First-principles data

1. Co2AsTe2, sheet, parallel-stacked bilayer, Te on top of Te: r2SCAN+rVV10 electronic density of states near the Fermi level (within about 0.2 eV) 0.442 states/eV per atom, binding energy per unit area between the two layers 0.248 J m⁻²
2. intermetallic SrTiPt2Zn in #119: DFT (r2SCAN) calculated Eg^SOC 0.00 eV
3. yttrium manganese gallium sulfide Y3MnGaS7 in #173: r2SCAN shifted to the HSE06 gap direct absorption edge (α = 1 μm⁻¹) 2.94 eV, calculated energy difference ΔE (absorption onset minus band gap) 0.13 eV, direct absorption edge (α = 10 μm⁻¹) 3.65 eV, α at 589 nm (direct transitions only) 0.00 per μm, ideal solar conversion efficiency of a 0.5 micron thick PV cell without phonon-assisted absorption 5.0 %
4. BiOSe in #139, electrons: HSE06+SOC Seebeck coefficient at 300 K and a carrier concentration of 1e+18 cm⁻³ -445 μV/K, Seebeck coefficient at 300 K and a carrier concentration of 1e+19 cm⁻³ -254 μV/K, Seebeck coefficient at 300 K and a carrier concentration of 1e+20 cm⁻³ -106 μV/K, Seebeck coefficient at 300 K and a carrier concentration of 1e+21 cm⁻³ -24 μV/K
5. GaY4PTe2 in #10: r2SCAN+rVV10 plasma energy 2.16 eV, rms Fermi velocity ⟨v_F²⟩^(1/2) 4.58 ×10⁵ m/s, figure of merit ρ0λ 50.7 ×10⁻¹⁶ Ω m², plasma frequency along the direction where it is lowest 1.89 eV, largest principal value of ωp 2.35 eV, best-axis ρλ 41.9 ×10⁻¹⁶ Ω m²
6. Ag2ZnSnS4 in I-4, at 8 GPa: DFT (PBEsol) softest optical mode frequency at q = 0 (negative if unstable) -32.30 cm⁻¹
7. K2SnSi3O9·H2O in #14: G0W0@r2SCAN (with r2SCAN's spin-orbit coupling added) calculated Eg^dir (G0W0+SOC) 7.59 eV, calculated minimum direct gap minus fundamental gap from G0W0 with spin-orbit coupling 0.03 eV
8. rubidium potassium lead fluoride Rb2KPb2F7 in #12: DFT (r2SCAN) effective mass of holes at 15° to the a-axis 1.7 m₀, hole eff. mass (b direction) 2.2 m₀, hole eff. mass (15° from ab-plane normal) 2.9 m₀